{"compound": "PdAu2F6", "space_group": "P-1, triclinic", "method": "r2SCAN with spin–orbit coupling", "remark": "The undoped crystal's own electrons and holes change the coefficient by 10 μV/K or more up to 10²⁰ per cm³ at 600 K and up to 10²¹ at 900 K, and the second set's often at heavier doping and lower temperature too. Those values, of which some even have their sign reversed, hang on the gap, and on giving electrons and holes the same relaxation time. r2SCAN usually makes a gap too narrow. HSE06 gives these bands a gap of 1.90 eV; The holes are so heavy that they may hop rather than move in bands, which the calculation assumes", "undoped conductivity over relaxation time (best conducting, 300 K) [×10¹⁸ per Ω m s]": 0.00069, "undoped conductivity over relaxation time (best conducting, 600 K) [×10¹⁸ per Ω m s]": 0.27, "undoped conductivity over relaxation time (best conducting, 900 K) [×10¹⁸ per Ω m s]": 2.2, "undoped conductivity over relaxation time (second, 300 K) [×10¹⁸ per Ω m s]": 0.00023, "undoped conductivity over relaxation time (second, 600 K) [×10¹⁸ per Ω m s]": 0.088, "undoped conductivity over relaxation time (second, 900 K) [×10¹⁸ per Ω m s]": 0.73}